DFT results

orthorhombic sodium tetrahydrogallate (NaGaH₄) (space group Cmcm, #63) / DFT-PBEsol / min. optical phonon freq. at Γ (imag. as negative): 27.65 1/cm / mean high-frequency relative permittivity: 3.104 / directionally averaged long-wavelength refractive index: 1.762
Ta3Pd2Zn (space group P4mm) / DFT-PBEsol / min. optical phonon freq. at Γ (imag. as negative): 63.87 1/cm / e-ph resistivity at room temperature (I ∥ ab): 33.78 micro-ohm cm / phonon contribution to the c-axis resistivity at room temperature: 95.52 micro-ohm cm / EPC constant λ: 0.871 / average distance an electron travels between collisions at room temperature: 3.596 nm
Y2BiO2 (space group I4/mmm), -1.2% biaxial strain in the (100) plane / SevenNet-l3i5 (machine-learned potential) / min. optical phonon freq. at Γ (imag. as negative): 60.42 1/cm
Ti3Au2NiGaAl2 (space group Amm2) / DFT-PBEsol / min. optical phonon freq. at Γ (imag. as negative): 73.62 1/cm
monoclinic Ga₂InAlN₂As₂ (space group Pm, #6), +4.5% biaxial strain in the (001) plane, other dimensions held / PET-OMat-S (machine-learned potential) / min. optical phonon freq. at Γ (imag. as negative): 77.24 1/cm
monoclinic ZrSeTe (space group C2/m, #12) / rVV10 / min. optical phonon freq. at Γ (imag. as negative): 62.26 1/cm
rhombohedral AgPd₂La₃ (space group R3̄c, #167) / SevenNet-0 (machine-learned potential) / min. optical phonon freq. at Γ (imag. as negative): 40.75 1/cm
InAl3P2Sb2 (space group Cm) / DFT-PBEsol / min. optical phonon freq. at Γ (imag. as negative): 49.29 1/cm
hexagonal NaCsSe (space group P6̄m2, #187) / DFT-PBEsol / min. optical phonon freq. at Γ (imag. as negative): 54.82 1/cm / mean high-frequency relative permittivity: 4.164 / directionally averaged long-wavelength refractive index: 2.041
monoclinic ZnLi₂SiS₂Se₂ (space group C2, #5) / hybrid DFT (HSE06) / min. optical phonon freq. at Γ (imag. as negative): 88.72 1/cm
orthorhombic CuPtCo₂ (space group Pmmm, #47) / PET-OMat-S (machine-learned potential) / min. optical phonon freq. at Γ (imag. as negative): 105.6 1/cm
rhombohedral HfSeH₂ (space group R3m, #160) / MACE-MPA-0 (machine-learned potential) / min. optical phonon freq. at Γ (imag. as negative): 147.3 1/cm